{"formula": "Mg2Al4Si5O18", "sg": "Cccm", "case": "P on Si's site, site 4a at 0 0 0.25, in the growth that favours it most", "xc": "r2SCAN with HSE06 band edges", "formation energy with Fermi level in mid gap [eV]": 0.34}
{"formula": "monoclinic SrGa2O4", "sg": "P21/c", "case": "La(Sr), site 4e at 0.2 0.15 0.2, in the growth that favours it most", "xc": "r2SCAN with HSE06 band edges", "formation energy with Fermi level in mid gap [eV]": -0.90}
{"formula": "Hg2P2Se6", "sg": "C2/c", "case": "Br on Se's site, site 8f at 0.21 0.11 0.16, in the growth that favours it most", "xc": "r2SCAN+rVV10 with HSE06 band edges", "formation energy with Fermi level in mid gap [eV]": 0.96}
{"formula": "cubic ordered Mg0.25Zn0.75Se", "sg": "P-43m", "case": "Al(Mg), in the growth that favours it most", "xc": "r2SCAN with HSE06 band edges", "formation energy with Fermi level in mid gap [eV]": -0.52}
{"formula": "monoclinic Cu2CdSiSe2S2", "sg": "C2", "case": "S(Se), in the growth that favours it most", "xc": "r2SCAN with HSE06 band edges", "formation energy with Fermi level in mid gap [eV]": 0.06}
{"formula": "PtS", "sg": "P42/m", "case": "N on S's site, in the growth that favours it most", "xc": "r2SCAN with HSE06 band edges", "formation energy with Fermi level in mid gap [eV]": 3.39}
{"formula": "monoclinic Ho2Si4CN6", "sg": "P21/c", "case": "Mg(Ho), site 4e at 0.17 0.07 0.91, in the growth that favours it most", "xc": "r2SCAN with HSE06 band edges", "remark": "further charges may be stable", "formation energy with Fermi level in mid gap [eV]": 1.12}
{"formula": "inverse spinel MgGa2O4", "sg": "P4122", "case": "Mg(i), in the growth that favours it most", "xc": "r2SCAN with HSE06 band edges", "remark": "further charges may be stable", "formation energy with Fermi level in mid gap [eV]": 1.59}
{"formula": "rock-salt PbSe", "sg": "Fm-3m", "case": "Tl on Pb's site, in the growth that favours it most", "xc": "r2SCAN+rVV10 with HSE06 band edges", "formation energy with Fermi level in mid gap [eV]": -0.16}
{"formula": "cubic ordered Ga0.75Al0.25P", "sg": "P-43m", "case": "Mg(Ga), in the growth that favours it most", "xc": "r2SCAN with HSE06 band edges", "formation energy with Fermi level in mid gap [eV]": 0.50}
{"formula": "AgCd2GaS4", "sg": "I-42m", "case": "Ga vacancy, in the growth that favours it most", "xc": "r2SCAN with HSE06 band edges", "remark": "further charges may be stable", "formation energy with Fermi level in mid gap [eV]": 2.55}
{"formula": "monoclinic Bi2Si2O7", "sg": "C2/m", "case": "Al(Si), in the growth that favours it most", "xc": "r2SCAN with HSE06 band edges", "remark": "further charges may be stable", "formation energy with Fermi level in mid gap [eV]": -0.04}
{"formula": "monoclinic Cu2ZnSiTe2S2", "sg": "C2", "case": "N(S), in the growth that favours it most", "xc": "r2SCAN with HSE06 band edges", "formation energy with Fermi level in mid gap [eV]": 2.37}
{"formula": "Sn2(SO4)3", "sg": "P-1", "case": "N on O's site, site 2i at 0.31 0.77 0.03, in the growth that favours it most", "xc": "r2SCAN+rVV10 with HSE06 band edges", "formation energy with Fermi level in mid gap [eV]": 2.48}
{"formula": "SnTaO3", "sg": "C2", "case": "Sn vacancy, site 2a at 0 0.33 0, in the growth that favours it most", "xc": "r2SCAN with HSE06 band edges", "remark": "further charges may be stable; From another starting structure this defect rearranged the whole cell, so a lower form exists, its energies are upper limits, and its levels may be wrong", "formation energy with Fermi level in mid gap [eV]": 0.86}
{"formula": "sulvanite-type Cu3VTe4", "case": "Vac(Te), in the growth that favours it most", "xc": "r2SCAN+rVV10 with HSE06 band edges", "formation energy with Fermi level in mid gap [eV]": 2.93}
{"formula": "monoclinic YCuSe2", "sg": "P2/m", "case": "Zr(Y), site 1f at 0 0.5 0.5, in the growth that favours it most", "xc": "r2SCAN with HSE06 band edges", "formation energy with Fermi level in mid gap [eV]": 0.49}
{"formula": "zircon-type LuVO4", "case": "Vac(V), in the growth that favours it most", "xc": "r2SCAN with HSE06 band edges", "remark": "further charges may be stable", "formation energy with Fermi level in mid gap [eV]": 5.66}
{"formula": "tetragonal BeZnGe2As4", "sg": "I-42m", "case": "Al(Ge), in the growth that favours it most", "xc": "r2SCAN with HSE06 band edges", "formation energy with Fermi level in mid gap [eV]": 0.19}
{"formula": "monoclinic Bi2AsS2", "sg": "C2/m", "case": "Se(S), site 4i at 0.47 0 0.76, in the growth that favours it most", "xc": "r2SCAN+rVV10 with HSE06 band edges", "formation energy with Fermi level in mid gap [eV]": 0.03}
{"formula": "Zn4P6ON12", "sg": "I-43m", "case": "Pm on Zn's site, in equilibrium with the phases into which the crystal would decompose", "xc": "r2SCAN with HSE06 band edges", "remark": "further charges may be stable", "formation energy with Fermi level in mid gap [eV]": 2.65}
{"formula": "rosiaite-type CaSb2O6", "case": "N(O), in the growth that favours it most", "xc": "r2SCAN with HSE06 band edges", "remark": "further charges may be stable", "formation energy with Fermi level in mid gap [eV]": 3.52}
{"formula": "BiSbTe3", "sg": "P2/m", "case": "interstitial H, in the growth that favours it most", "xc": "r2SCAN+rVV10 with HSE06 band edges", "formation energy with Fermi level in mid gap [eV]": 1.58}
{"formula": "Cu3TaTe4", "sg": "P-43m", "case": "Dy on Cu's site, in the growth that favours it most", "xc": "r2SCAN+rVV10 with HSE06 band edges", "formation energy with Fermi level in mid gap [eV]": 2.75}